compound & space group & theory & unit cell volume (56 atoms) [Å³] \\
\hline
spinel cadmium ferrite & Fd$\bar{3}$m, cubic & HSE06 & 661.4 \\